DFT (PBEsol) gives FeCo5Ni6 [Immm] a unit cell volume of 251.4 Å³, a number of formula units Z of 2 and a volume per atom of 10.48 Å³.
r2SCAN meta-GGA gives CaCoCH [P4/nmm, No. 129] a conventional cell volume of 90.40 Å³, a number of atoms in the cell of 8 and a volume per atom of 11.30 Å³.
revPBE+D3 predicts that YVO4 [I41/amd] has a cell volume (24 atoms) of 321.1 Å³.
SOGGA gives In3AlP2As2 [Pmm2, No. 25] a unit cell volume of 200.8 Å³ and a number of atoms in the cell of 8.
r2SCAN+rVV10 predicts that AgCrS2 [R3m, No. 160] has a unit cell volume (hexagonal axes, 12 atoms) of 216.6 Å³.
PET-OMAD-S (machine-learned potential) gives Ca2Si [Fm-3m] a unit cell volume (Z = 4) of 355.7 Å³ and a volume per atom of 29.64 Å³.
r2SCAN meta-GGA predicts that MgPtAu4 [Amm2, No. 38] has a volume of the unit cell (12 atoms) of 201.7 Å³.
r2SCAN meta-GGA predicts that SrGa2As2O7 [R32, No. 155] has a unit cell volume (hexagonal axes) of 582.8 Å³ and a number of formula units Z of 3.
DFT-LDA gives NbMn [R-3m, No. 166] a volume of the unit cell (hexagonal axes, Z = 3) of 84.13 Å³.
MS-B86bl gives HfNb [Cmmm] a unit cell volume of 78.18 Å³, a number of formula units Z of 2 and a volume per atom of 19.55 Å³.
r2SCAN+rVV10 predicts that AlTiSe3 [P6_3/mmc, No. 194] has a conventional cell volume (20 atoms) of 449.4 Å³ and a volume per atom of 22.47 Å³.
DFT (PBEsol) predicts that Cd2Mg2STeSe2 [Amm2, No. 38] has a cell volume of 443.6 Å³, a number of formula units Z of 2 and a volume per atom of 27.72 Å³.
r2SCAN meta-GGA gives Ti3NiSi4 [Pm, No. 6] a cell volume of 112.6 Å³, a number of atoms in the cell of 8 and a volume per atom of 14.07 Å³.
vdW-DF-C09 predicts that Pb2CuIn [P4/mmm, No. 123] has a cell volume V (Z = 1) of 97.40 Å³.
r2SCAN+rVV10 gives Ag2CuNbTe4 [P-42m, No. 111] a cell volume V of 236.7 Å³ and a number of formula units Z of 1.
r2SCAN+U predicts that Fe3O2(BO3) ludwigite [Pbam, No. 55] has a cell volume V (36 atoms) of 360.7 Å³ and a volume per atom of 10.02 Å³.
SevenNet-l3i5 (machine-learned potential) gives ScAlO3 [R3, No. 146] a unit cell volume (hexagonal axes, 30 atoms) of 319.2 Å³.
optB88-vdW gives V2Fe2BiAs [P-4m2] a unit cell volume of 94.48 Å³ and a number of formula units Z of 1.
r2SCAN meta-GGA gives NaMoO2 [R-3m, No. 166] a unit cell volume (hexagonal axes, Z = 3) of 126.0 Å³.
r2SCAN meta-GGA gives Rb2AgAlCl6 [Fm-3m, No. 225] a unit cell volume (Z = 4) of 1028 Å³ and a volume per atom of 25.70 Å³.
DFT (PBEsol) predicts that In2AlP3 [P3m1] has a cell volume (Z = 1) of 141.9 Å³.
HSE06 hybrid DFT predicts that V7Co [Im-3m, No. 229] has a unit cell volume of 199.6 Å³ and a number of atoms in the cell of 16.
PET-OMat-S (machine-learned potential) predicts that Ta3Zr2CrN6 [P3m1, No. 156] has a unit cell volume (Z = 1) of 134.0 Å³.
r2SCAN+rVV10 gives Sc4In2O9 [P-3c1, No. 165] a volume of the conventional unit cell of 358.8 Å³, a number of formula units Z of 2 and a volume per atom of 11.96 Å³.